DFT results

monoclinic Co3Ir2 [No. 12] / DFT (r2SCAN) / volume per atom 12.5 Å³/atom
lead hafnate/potassium niobate interface, pseudomorphic on PbHfO3(001) / a dielectric-dependent hybrid with spin–orbit coupling / VBO (PbHfO3 − KNbO3) 0.469 eV / calculated band gap of PbHfO3 3.484 eV / calculated band gap of KNbO3 2.670 eV
NbIr2Cu [I4/mmm] / TM / electronic density of states near the Fermi level (within about 0.2 eV) 0.569 states/eV per atom / average electron speed at the Fermi level 5.041 10⁵ m/s
Hf3In [I4/mmm] / DFT (r2SCAN) / density of states at the Fermi level with spin-orbit coupling 0.74 per eV per atom
hexagonal CaHgSn [No. 186] / DFT (r2SCAN) / Hg 5d electron count per atom (filled states) 9.9 / occupied Hg 5d band centre relative to EF -8.36 eV / Sn 5s electron count per atom (filled states) 1.7 / occupied Sn 5s band centre relative to EF -8.00 eV / Sn 5p electron count per atom (filled states) 4.0 / occupied Sn 5p band centre relative to EF -2.76 eV
SrLaZn2Si2, thin (11-20)-oriented layer, about 8 Å thick (on the ordered crystal's own axes), with Gd for the outermost La / hybrid DFT (HSE06) / magnetization M 0.60 μ_B/atom
rhombohedral Cs3U3SnS8 [No. 166] / r2SCAN+rVV10 / density of states at the Fermi level with spin-orbit coupling 0.29 per eV per atom
In2S3 [R-3c] / r2SCAN with spin–orbit coupling (remark: The undoped crystal's own electrons and holes change the coefficient by 10 μV/K or more up to 10¹⁸ per cm³ at 900 K, and the second set's often at heavier doping and lower temperature too. Those values hang on the gap, and on giving electrons and holes the same relaxation time. r2SCAN usually makes a gap too narrow. HSE06 gives these bands a gap of 1.40 eV) / intrinsic Seebeck coefficient along the a axis at 600 K -662 μV K⁻¹ / intrinsic Seebeck coefficient along the a axis at 900 K -446 μV K⁻¹ / thermopower S (undoped, c direction, 600 K) -654 μV K⁻¹ / thermopower S (undoped, c direction, 900 K) -424 μV K⁻¹
trigonal CaPdTeO6 [No. 163] / DFT (r2SCAN) / elastic modulus c11 251 GPa / elastic modulus c12 113 GPa / elastic modulus c13 65.6 GPa / elastic modulus c33 119 GPa / elastic modulus c44 49.3 GPa / elastic modulus c15 9.8 GPa
cubic NaCaCdBi [No. 216] / hybrid DFT (HSE06) / volume per atom 28.8 Å³/atom
cubic Ce6Mg23P [No. 225] / DFT (r2SCAN) / volume magnetization μ0M 0.12 T / spin polarization ratio at the Fermi level 3 %
monoclinic Sr2CdWO6 [No. 14], free holes / HSE06 with spin–orbit coupling / S (600 K, doping 1e+18 cm⁻³) 796 μV K⁻¹ / S (600 K, doping 1e+19 cm⁻³) 598 μV K⁻¹ / S (600 K, doping 1e+20 cm⁻³) 402 μV K⁻¹ / S (600 K, doping 1e+21 cm⁻³) 214 μV K⁻¹
trigonal K3TlMn2Br9 [No. 164] / hybrid DFT (HSE06) / calculated electronic band gap 0.00 eV
orthorhombic CaAl2S4 [No. 70], at 600 K / DFT (r2SCAN) / intragrain lattice thermal conductivity along a for a grain size of 100 nm 1.7 W m⁻¹ K⁻¹ / intragrain lattice thermal conductivity along b for a grain size of 100 nm 1.3 W m⁻¹ K⁻¹ / κL along c in a single 100 nm grain 0.78 W m⁻¹ K⁻¹
GeMoO4 [I41md], (110) surface, ending in 2 O over GeMo / DFT (r2SCAN) / magnetic moment within the atomic spheres of the uppermost Mo atoms 0.83 μ_B
orthorhombic In4TeSe2 [No. 58] / Boltzmann equation in r2SCAN+rVV10 / wave-like tunneling fraction of the lattice thermal conductivity at 300 K from the Boltzmann transport equation with r2SCAN 15.95 % / r2SCAN BTE mode-averaged phonon linewidth normalized by frequency at 300 K 3.22 %